r2SCAN meta-GGA gives HoPtGe2 in Immm a 400–700 nm absorption cross section per volume of a sphere in water in the small-particle limit of 12 μm²/μm³ and a 700–1350 nm absorption cross section per volume of a sphere in water in the small-particle limit of 6.0 μm²/μm³.

r2SCAN meta-GGA predicts that MgPdZn in Cmcm has a 400–700 nm absorption cross section per volume of a sphere in water in the small-particle limit of 25 μm²/μm³ and a 700–1350 nm absorption cross section per volume of a sphere in water in the small-particle limit of 2.5 μm²/μm³.

r2SCAN meta-GGA gives filled skutterudite ThPt4Ge12 a 400–700 nm absorption cross section per volume of a sphere in water in the small-particle limit of 9.9 μm²/μm³ and a 700–1350 nm absorption cross section per volume of a sphere in water in the small-particle limit of 6.3 μm²/μm³.

r2SCAN meta-GGA predicts that Sr3Ir2Ge4 in C2/m has a 400–700 nm absorption cross section per volume of a sphere in water in the small-particle limit of 16 μm²/μm³ and a 700–1350 nm absorption cross section per volume of a sphere in water in the small-particle limit of 7.5 μm²/μm³.

r2SCAN meta-GGA gives SrPd5P2 in Immm a 400–700 nm absorption cross section per volume of a sphere in water in the small-particle limit of 21 μm²/μm³ and a 700–1350 nm absorption cross section per volume of a sphere in water in the small-particle limit of 8.2 μm²/μm³.

r2SCAN+rVV10 gives K2InTe2 in Cmc21 a 400–700 nm absorption cross section per volume of a sphere in water in the small-particle limit of 10 μm²/μm³ and a 700–1350 nm absorption cross section per volume of a sphere in water in the small-particle limit of 10 μm²/μm³.

r2SCAN meta-GGA predicts that ordered PtGa0.75Al0.25 in R3 has a 400–700 nm absorption cross section per volume of a sphere in water in the small-particle limit of 12 μm²/μm³ and a 700–1350 nm absorption cross section per volume of a sphere in water in the small-particle limit of 3.6 μm²/μm³.

r2SCAN meta-GGA predicts that BaAg2Ga2 in I4/mmm has a 400–700 nm absorption cross section per volume of a sphere in water in the small-particle limit of 25 μm²/μm³ and a 700–1350 nm absorption cross section per volume of a sphere in water in the small-particle limit of 4.5 μm²/μm³.

r2SCAN meta-GGA gives SrMg4Ag in Pmma a 400–700 nm absorption cross section per volume of a sphere in water in the small-particle limit of 16 μm²/μm³ and a 700–1350 nm absorption cross section per volume of a sphere in water in the small-particle limit of 4.4 μm²/μm³.

r2SCAN meta-GGA gives CaAg2Au9 in R-3m a 400–700 nm absorption cross section per volume of a sphere in water in the small-particle limit of 26 μm²/μm³ and a 700–1350 nm absorption cross section per volume of a sphere in water in the small-particle limit of 4.7 μm²/μm³.

r2SCAN meta-GGA predicts that PtSn2 in Pnnm has a 400–700 nm absorption cross section per volume of a sphere in water in the small-particle limit of 14 μm²/μm³ and a 700–1350 nm absorption cross section per volume of a sphere in water in the small-particle limit of 7.3 μm²/μm³.

r2SCAN meta-GGA gives Ca3Sc2HfAs6 in C2/m a 400–700 nm absorption cross section per volume of a sphere in water in the small-particle limit of 20 μm²/μm³ and a 700–1350 nm absorption cross section per volume of a sphere in water in the small-particle limit of 9.4 μm²/μm³.